{"compound": "Ti6N", "space_group": "P-31m", "system": "(2-1-11) surface", "method": "r2SCAN", "DFT-r2SCAN OH adsorption energy [eV]": -3.06, "r²SCAN adsorption energy of Cl [eV]": -3.17, "r²SCAN adsorption energy difference ΔE_Cl − ΔE_OH [eV]": -0.106}
{"compound": "NiPd2Te2", "space_group": "Ibam", "system": "(010) surface", "method": "r2SCAN", "DFT-r2SCAN OH adsorption energy [eV]": 1.28, "DFT-r2SCAN OOH adsorption energy [eV]": 4.56, "ΔEad(OH) − ΔEad(OOH) from DFT with r²SCAN [eV]": -3.281}